First-principles data

In$_{4}$HgAs$_{4}$Se [R3m, #160], point defect La$_\text{Hg}$, defect formation energy minimized over growth conditions by r2SCAN+rVV10 with HSE06 band edges -> formation energy at the VBM for charge state +1 1.20 eV, formation energy at the VBM for charge state 0 1.50 eV
MoIn$_{6}$O$_{12}$ [R$\bar{3}$, #148], point defect Mn$_\text{In}$, defect formation energy minimized over growth conditions by r2SCAN with HSE06 band edges (remark: further charges may be stable) -> formation energy at the VBM for charge state +4 -5.24 eV, formation energy at the VBM for charge state +3 -4.32 eV, formation energy at the VBM for charge state +2 -3.24 eV, formation energy at the VBM for charge state +1 -1.96 eV, formation energy at the VBM for charge state 0 0.19 eV
AlZnLa$_{3}$S$_{7}$ [P6$_{3}$, #173], point defect V$_\text{Al}$, defect formation energy minimized over growth conditions by r2SCAN with HSE06 band edges (remark: further charges may be stable) -> formation energy at the VBM for charge state -3 7.53 eV
AlSr$_{3}$As$_{3}$ [Cmce, #64], point defect Sr$_\text{i}$, defect formation energy minimized over growth conditions by r2SCAN+rVV10 with HSE06 band edges (remark: further charges may be stable) -> formation energy at the VBM for charge state +2 1.05 eV, formation energy at the VBM for charge state +1 2.51 eV, formation energy at the VBM for charge state 0 4.06 eV
alpha-molybdenum(VI) oxide [Pnma, #62], point defect C$_\text{O}$, Wyckoff position 4c at (0.09, 0.25, 0.52), chemical potentials set by the host's decomposition phases by r2SCAN+rVV10 with HSE06 band edges -> formation energy at the VBM for charge state +1 3.99 eV, formation energy at the VBM for charge state -2 13.95 eV
BeHg$_{2}$Te$_{3}$ [Cmc2$_{1}$, #36], point defect La$_\text{Hg}$, defect formation energy minimized over growth conditions by r2SCAN+rVV10 with HSE06 band edges (remark: further charges may be stable) -> formation energy at the VBM for charge state +1 1.04 eV, formation energy at the VBM for charge state -1 3.13 eV
cerussite (lead carbonate), point defect Li$_\text{i}$, defect formation energy minimized over growth conditions by r2SCAN with HSE06 band edges (remark: further charges may be stable) -> formation energy at the VBM for charge state +1 -2.02 eV, formation energy at the VBM for charge state 0 1.83 eV
orthorhombic perovskite TmLaO$_{3}$, point defect La$_\text{i}$, defect formation energy minimized over growth conditions by r2SCAN with HSE06 band edges (remark: further charges may be stable) -> formation energy at the VBM for charge state +3 -6.39 eV, formation energy at the VBM for charge state +2 -2.02 eV, formation energy at the VBM for charge state +1 2.32 eV, formation energy at the VBM for charge state 0 6.83 eV, formation energy at the VBM for charge state -1 11.52 eV, formation energy at the VBM for charge state -2 17.29 eV
GeSi$_{7}$ [P$\bar{4}$3m, #215], point defect B$_\text{Ge}$, defect formation energy minimized over growth conditions by r2SCAN with HSE06 band edges -> formation energy at the VBM for charge state 0 1.19 eV, formation energy at the VBM for charge state -1 1.24 eV
15R-silicon carbide, point defect C$_\text{Si}$, Wyckoff 3a (0, 0, 0.27), at the chemical potential limit that most favors the defect by r2SCAN with HSE06 band edges -> formation energy at the VBM for charge state 0 3.29 eV
DyLi$_{3}$Sb$_{2}$ [P$\bar{3}$m1, #164], point defect Mg$_\text{Li}$, 2d (1/3, 2/3, z) with z = 0.15, growth limit where the defect's ΔH$_{f}$ is lowest by r2SCAN with HSE06 band edges -> formation energy at the VBM for charge state +1 0.31 eV, formation energy at the VBM for charge state 0 0.42 eV
beryllium diphosphide [C2/c, #15], point defect V$_\text{P}$, 4e site at (0, 0.07, 0.25), most favorable growth conditions for the defect by r2SCAN with HSE06 band edges (remark: further charges may be stable) -> formation energy at the VBM for charge state +1 2.06 eV, formation energy at the VBM for charge state 0 2.64 eV, formation energy at the VBM for charge state -1 4.05 eV